r2SCAN meta-GGA run on CaHf(BO3)2 (No. 148) finished: ρ = 4.97 g/cm^3, energy relative to the most stable decomposition products = -2 meV atom⁻¹, cohesive energy = 6.98 eV/atom
r2SCAN+rVV10 run on Li3ZnInSi2 (No. 24) finished: ρ = 3.73 g/cm^3, energy relative to the most stable decomposition products = 55 meV atom⁻¹, cohesive energy = 2.91 eV/atom
r2SCAN meta-GGA run on NH4I7 (No. 160) finished: ρ = 3.64 g/cm^3, cohesive energy = 2.14 eV/atom
r2SCAN meta-GGA run on HfAuAl (R3m) finished: ρ = 11.57 g/cm^3, cohesive energy = 5.04 eV/atom, density of states at the Fermi energy = 0.12 per eV per atom
GGA-PBE run on TlMgAlF6 (No. 74) finished: ρ = 4.70 g/cm^3, energy relative to the most stable decomposition products = -23 meV atom⁻¹, cohesive energy = 4.72 eV/atom
r2SCAN meta-GGA run on gamma-lithium orthothiophosphate finished: ρ = 1.90 g/cm^3, energy relative to the most stable decomposition products = -27 meV atom⁻¹, cohesive energy = 3.57 eV/atom
r2SCAN+U run on Ba2NiPtO6 (No. 164) finished: ρ = 7.25 g/cm^3, energy relative to the most stable decomposition products = 14 meV atom⁻¹
r2SCAN+rVV10 run on CsClF2 (No. 166) finished: ρ = 4.08 g/cm^3, cohesive energy = 2.90 eV/atom
DFT-LDA run on LuOs2 (No. 194) finished: ρ = 18.45 g/cm^3, density of states at the Fermi energy = 0.98 per eV per atom
r2SCAN meta-GGA run on BaPdZn (No. 194) finished: ρ = 6.45 g/cm^3, energy relative to the most stable decomposition products = -18 meV atom⁻¹, cohesive energy = 3.07 eV/atom, density of states at the Fermi energy = 0.45 per eV per atom
r2SCAN meta-GGA run on Re2SiC (No. 194) finished: ρ = 14.44 g/cm^3, energy relative to the most stable decomposition products = 322 meV atom⁻¹, cohesive energy = 6.73 eV/atom, density of states at the Fermi energy = 0.49 per eV per atom
GGA-PBE run on CuBe2GaS4 (No. 31) finished: ρ = 3.47 g/cm^3, energy relative to the most stable decomposition products = 30 meV atom⁻¹, cohesive energy = 4.03 eV/atom
r2SCAN meta-GGA run on Mg3In3N2 (No. 164) finished: ρ = 5.22 g/cm^3, cohesive energy = 3.17 eV/atom, density of states at the Fermi energy = 0.268 per eV per atom
r2SCAN meta-GGA run on Ti3IrH4 (No. 155) finished: ρ = 7.80 g/cm^3, energy relative to the most stable decomposition products = 155 meV atom⁻¹, cohesive energy = 4.31 eV/atom, density of states at the Fermi energy = 0.38 per eV per atom
r2SCAN meta-GGA run on PbBeGeO4 (Cm) finished: ρ = 6.19 g/cm^3, energy relative to the most stable decomposition products = 19 meV atom⁻¹, cohesive energy = 5.13 eV/atom
r2SCAN meta-GGA run on Li2PdCu (Immm) finished: ρ = 5.83 g/cm^3, energy relative to the most stable decomposition products = 28 meV atom⁻¹, density of states at the Fermi energy = 0.25 per eV per atom